{"compound": "Cd5OS4", "space_group": "I-4m2", "method": "r²SCAN", "remark": "signs depend on the cell's orientation", "electronic EO coefficient r13^el [pm/V]": 0.32, "electronic EO coefficient r51^el [pm/V]": 0.32}
{"compound": "AgGaSnTe4", "space_group": "I-4", "method": "r²SCAN and r²SCAN+rVV10", "remark": "signs depend on the cell's orientation", "electronic EO coefficient r41^el [pm/V]": -6.83, "electronic EO coefficient r63^el [pm/V]": -7.11, "electronic EO coefficient r51^el [pm/V]": 2.16, "electronic EO coefficient r13^el [pm/V]": 2.25}
{"compound": "As4GeSe8", "space_group": "F-43m", "method": "r²SCAN and r²SCAN+rVV10", "remark": "signs depend on the cell's orientation", "electronic EO coefficient r41^el [pm/V]": 1.09}
{"compound": "Ti2NiRuSb2", "space_group": "I-42d", "method": "r²SCAN", "remark": "signs depend on the cell's orientation", "electronic EO coefficient r63^el [pm/V]": 0.15, "electronic EO coefficient r41^el [pm/V]": 0.15}